First-principles data

Cs3RbPd2Te4 (space group C2)
functional: optB88-vdW
remark: doubtful: it includes the strain energy of another functional's geometry
E_mix (ref. Cs₂PdTe₂ and Rb₂PdTe₂, both Immm): 3.274 meV/atom

PtZn₂In (space group #119)
functional: SevenNet-0 (machine-learned potential)
lowest q = 0 optical phonon frequency ν_opt (minus sign if imaginary): 56.90 cm-1

Fe4Ni15Pt (space group P4/mmm)
functional: r2SCAN
plasma frequency ω_p: 5.56 eV
v_F,rms: 4.39 ×10⁵ m/s
bulk resistivity × electron mean free path: 9.98 ×10⁻¹⁶ Ω m²
ħω_p,min: 5.27 eV
max. plasma freq.: 5.70 eV
ρλ product along the best axis: 8.99 ×10⁻¹⁶ Ω m²

Sc6AlSb2 (space group P-62m)
functional: r2SCAN
dip position in the reflection spectrum: 480 nm
reflectance at the dip minimum: 36 %

Cu₅AuZnGa₂ (space group #36)
functional: r2SCAN
Cu 3d partial density of states at the Fermi level per eV per Cu atom: 0.090
Au 5d partial density of states at the Fermi level per eV per Au atom: 0.084
Zn 3d partial density of states at the Fermi level per eV per Zn atom: 0.007
Ga 4s partial density of states at the Fermi level per eV per Ga atom: 0.080
Ga 4p partial density of states at the Fermi level per eV per Ga atom: 0.44

Sr₂MgAu₄Si₃ (space group #115)
functional: r2SCAN
Sr-site V_zz: 2.42 ×10²¹ V/m²
EFG asymmetry (Sr): 0.19
absolute value of the nuclear quadrupole coupling constant of strontium: 17.8 MHz
highest ν_NQR(Sr): 2.96 MHz
Mg-site V_zz: 0.47 ×10²¹ V/m²
EFG asymmetry (Mg): 0.00

In₂CrF₆ (space group #12)
functional: r²SCAN+U+rVV10
total magnetic moment per atom: 0.00 Bohr magnetons per atom

Li2GeWO6 (space group R3)
functional: r2SCAN
convex hull distance ΔE_hull: 75 meV/atom
cohesive energy: 5.37 eV per atom
density ρ: 5.93 g cm⁻³
DFT+SOC formation energy: -2.160 eV per atom

KLiSnAs₂ (space group #12)
functional: r2SCAN
E_g (r2SCAN, no SOC): 0.25 eV

MAX-phase Mn₂GaC, double counting: fixed, bands: r2scan, kelvin: 600
functional: r²SCAN+DMFT at 600 K with a fixed double counting, paramagnetic
paramagnetic DMFT band gap: 0.0 eV
max. local √⟨m_z²⟩ (DMFT): 2.39 Bohr magnetons

Sc₆Si₂AsSe₃ (space group #12)
functional: r2SCAN
volume-normalized absorption cross section of a small nanosphere in water (400–700 nm): 16 μm²/μm³
volume-normalized absorption cross section of a small nanosphere in water (700–1350 nm): 5.6 μm²/μm³

Ba₂AuZn (space group #38)
functional: r2SCAN
width of the hyperbolic region: 0.00 eV
average interband ε₂ between 800 and 2500 nm: 35

TaRuB (space group #51)
functional: r2SCAN
total magnetic moment per atom: 0.00 Bohr magnetons per atom

In₅Sn (space group #12), Mössbauer hyperfine parameters of 119Sn
functional: r2SCAN
Sn isomer shift relative to CaSnO₃ or SnO₂: 2.61 mm/s
Sn quadrupole splitting: 0.67 mm/s
Sn-site V_zz: -7.89 ×10²¹ V/m²
EFG asymmetry (Sn): 0.43

Li₂CrCl₄ (space group #12)
functional: r²SCAN+U
formation energy from the elements: -1.75 eV per atom

TaWS₄ (space group #6)
functional: r²SCAN+rVV10
theoretical fundamental gap including spin–orbit effects: 0.00 eV

SrC₄O₄·3H₂O (space group #2)
functional: r²SCAN+rVV10
C11: 53.0 GPa
C12: 30.2 GPa
C13: 28.8 GPa
C22: 101 GPa
C23: 40.1 GPa
C33: 86.2 GPa

Y₈CSe₃S₃ (space group #166)
functional: r2SCAN
C11: 150 GPa
C12: 41.0 GPa
C13: 54.7 GPa
C33: 133 GPa
C44: 63.9 GPa
C14: -19.3 GPa

orthorhombic TiGe₂(111) contact on PbFCl-type LaSF(001)
functional: r²SCAN+rVV10 with HSE06 band edges
remark: this method failed a lab check: a barrier's change between two metals on one substrate
electron Schottky barrier: 0.00 eV
hole Schottky barrier: 2.36 eV

Ba₂RhP (space group #38)
functional: HSE06
theoretical band gap: 0.00 eV

TaNb₂Se₆H₃ (space group #8)
functional: HSE06+D3(BJ)
lowest q = 0 optical phonon frequency ν_opt (minus sign if imaginary): 129.9 cm-1

CaCuO₂ (space group #123), -0.8% isotropic strain within the (110) plane
functional: r2SCAN
N(E) within ~0.2 eV of E_F: 0.172 states/eV per atom
Fermi velocity averaged over the Fermi surface: 6.824 10⁵ m/s
ħω_p (directional average): 4.389 eV
mean ρ_0 × λ over crystal directions: 18.27 10⁻¹⁶ Ω m²
E(ε) − E(0): 1.350 meV/atom
half-trace of the in-plane stress tensor (compression negative): -2.383 GPa

CuV₂Te₄ (space group #227)
functional: r²SCAN+rVV10
Cu magnetic moment: -0.08 Bohr magnetons
V magnetic moment: 1.96 Bohr magnetons
Te magnetic moment: -0.11 Bohr magnetons

InVO4 (space group Cmcm)
functional: r2SCAN
electron Fröhlich coupling constant: 4.19
electron polaron binding energy: 290 meV
Fröhlich coupling constant α for holes: 2.84
E_b (hole polaron): 186 meV
effective longitudinal optical phonon frequency: 63 meV